First-principles data

When SiO2(001) (I-42d)/AgLaOS(001) is calculated with r2SCAN+rVV10, the work of separation is 0.51 J/m², the shortest distance across is 2.12 Å and the interface dipole is 1.48 eV.

When Ca2AsI(10-14)/SrTiO3(100) is calculated with r2SCAN+rVV10, the work of separation is 0.938 J/m², the shortest distance across is 2.37 Å and the interface dipole is 0.0156 eV.

When SrHBr(001)/cubic GaN(110) is calculated with r2SCAN+rVV10, the work of separation is 0.266 J/m², the shortest distance across is 2.87 Å and the interface dipole is -0.503 eV.

We ran r2SCAN+rVV10 on Sn(110)/TiAlN2(110) [rock salt (100)], lattice match 4 and found that its work of separation is 1.05 J/m², its shortest distance across is 2.78 Å and its contact potential is 1.96 eV.

We ran r2SCAN+rVV10 on I-42d CuAlTe2(110) on P-4m2 InGaAs2(100) [zincblende (110)] and found that its work of separation is 1.24 J/m², its shortest distance across is 2.33 Å and its interface dipole is -0.05 eV.

When WB2(0001)/BaAl2Te4(100) is calculated with r2SCAN+rVV10 (remark: this method failed a lab check: work of separation), the work of separation is 2.09 J/m².

When P4/nmm CuMnAs(001) on Pnma Sb2S3(100) is calculated with r2SCAN+rVV10 (remark: this method failed a lab check: work of separation), the work of separation is 1.74 J/m².

We ran r2SCAN+rVV10 on YB6(110)/CaS(100) (remark: this method failed a lab check: work of separation) and found that its work of separation is 1.10 J/m².